Computed values

## CsInF$_2$ in C2/c
r²SCAN results
cell volume V (Z = 4): 393.0 Å³